Calculations on hexagonal Ni3Pd in P63/mmc with DFT-r2SCAN yield a μ_Ni of 0.85 μB and a μ_Pd of 0.27 μB.
Calculations on cubic Cs3Re4O4(PO4)3 in P-43m with DFT-r2SCAN yield a μ_Re of 0.26 μB.
Calculations on monoclinic BaNbF6 in C2/m with DFT-r2SCAN yield a μ_Nb of 0.48 μB.
With DFT-r2SCAN, we obtain for Ti3Te in Pm-3n a μ_Ti of 0.32 μB.